Simulation summary

monoclinic cobalt silicide (Co₃Si₄) in C2/m
functional: PBEsol
unit cell volume (Z = 2): 171.3 Å³